Computed values

| compound | space group | functional | result |
|---|---|---|---|
| monoclinic AgInAl4Te8 | C2 | r2SCAN+rVV10 | mean Bader basin volume (Ag) 24.7 Å³; mean Bader basin volume (In) 24.2 Å³; mean Bader basin volume (Al) 8.7 Å³; mean Bader basin volume (Te) 45.4 Å³ |
| orthorhombic BaDy2CoO5 | Immm | r2SCAN+U | mean Bader basin volume (Ba) 23.1 Å³; mean Bader basin volume (Dy) 13.3 Å³; mean Bader basin volume (Co) 8.7 Å³; mean Bader basin volume (O) 13.1 Å³ |
| tetragonal GaSnO2F | P4mm | DFT-r2SCAN | mean Bader basin volume (Ga) 8.1 Å³; mean Bader basin volume (Sn) 20.5 Å³; mean Bader basin volume (O) 13.2 Å³; mean Bader basin volume (F) 13.8 Å³ |
| Sr2Pt6BAs | I4mm | DFT-r2SCAN | mean Bader basin volume (Sr) 16.1 Å³; mean Bader basin volume (Pt) 21.3 Å³; mean Bader basin volume (B) 7.4 Å³; mean Bader basin volume (As) 14.8 Å³ |